DFT results

r2SCAN meta-GGA run on InGaAs2(110)–Na interface finished: interface energy = -0.72 J/m²
r2SCAN meta-GGA run on Au on InGaAs2(110) finished: interface energy = 0.53 J/m²
r2SCAN meta-GGA run on In2AsP(001)–VP4 interface finished: interface energy = 0.98 J/m²
r2SCAN meta-GGA run on Bi on InAlAs2(001) finished: interface energy = 0.717 J/m²
r2SCAN meta-GGA run on AlSb(001)–CuGa2 interface finished: interface energy = 0.79 J/m²
r2SCAN meta-GGA run on H-terminated diamond(110)–VPt interface finished: interface energy = 0.54 J/m²
r2SCAN meta-GGA run on Lu on GaP(110) finished: interface energy = -2.74 J/m²
r2SCAN meta-GGA run on GaAs(110)–V3Ir interface finished: interface energy = 1.51 J/m²
r2SCAN meta-GGA run on Mg on CdTe(110) finished: interface energy = -0.459 J/m²
r2SCAN meta-GGA run on VPt3 on InGaP2(001) finished: interface energy = 0.31 J/m²
r2SCAN meta-GGA run on TiSi on Si(111), with segregated B finished: interface energy = 1.31 J/m²
r2SCAN meta-GGA run on AlN(10-10)–Ni2Ga3 interface finished: interface energy = 2.36 J/m²
r2SCAN meta-GGA run on Nb3Te on Si(111) finished: interface energy = 0.32 J/m²
r2SCAN meta-GGA run on InAs(001)–Tm interface finished: interface energy = -2.86 J/m²
r2SCAN meta-GGA run on TiRe on β-Ga2O3(010) finished: interface energy = -1.91 J/m²
r2SCAN meta-GGA run on Zr on Si(111) finished: interface energy = -1.34 J/m²
r2SCAN meta-GGA run on Si(111)–Gd5Si3 interface, with interfacial Sc finished: interface energy = -0.22 J/m²
r2SCAN meta-GGA run on Pt on Ga2AsSb(110) finished: interface energy = -1.34 J/m²
r2SCAN meta-GGA run on AlP(001)–TiPt8 interface finished: interface energy = -0.20 J/m²
r2SCAN meta-GGA run on AlP(001)–TiGe2 interface finished: interface energy = 1.13 J/m²
r2SCAN meta-GGA run on BAs(001)–HfW2 interface finished: interface energy = 0.97 J/m²
r2SCAN meta-GGA run on Ge(001)–HfN interface finished: interface energy = 1.46 J/m²
r2SCAN meta-GGA run on Ga2AsP(001)–Tl interface finished: interface energy = 0.79 J/m²
r2SCAN meta-GGA run on Si(001)–CoSi interface, with interfacial In finished: interface energy = 1.54 J/m²
r2SCAN meta-GGA run on β-Ga2O3(100)–ScIn3 interface finished: interface energy = -3.67 J/m²
r2SCAN meta-GGA run on Ir2Si on Si(110) finished: interface energy = -0.158 J/m²
r2SCAN meta-GGA run on LaB6 on AlN(000-1) finished: interface energy = 1.96 J/m²
r2SCAN meta-GGA run on WIr3 on Ge(111) finished: interface energy = 0.92 J/m²
r2SCAN meta-GGA run on Si(111)–Zr5Si3 interface, with interfacial Te finished: interface energy = 1.00 J/m²
r2SCAN meta-GGA run on GaN(0001)–AgZn interface finished: interface energy = 1.26 J/m²
r2SCAN meta-GGA run on SiGe(110)–Au5Sn interface finished: interface energy = 0.40 J/m²
r2SCAN meta-GGA run on β-Ga2O3(001)–La4Rh3 interface finished: interface energy = -3.13 J/m²